When Al5ScTi2 (I4/mmm) is calculated with r²SCAN, the elastic constant (C11) is 192 GPa, the elastic constant (C12) is 63.9 GPa, the elastic constant (C13) is 58.1 GPa, the elastic constant (C33) is 196 GPa, the elastic constant (C44) is 95.7 GPa and the elastic constant (C66) is 85.3 GPa.
When Ag6GaZn5 (Cmmm) is calculated with r²SCAN, the elastic constant (C44) is 60.6 GPa, the elastic constant (C55) is 61.1 GPa and the elastic constant (C66) is 7.6 GPa.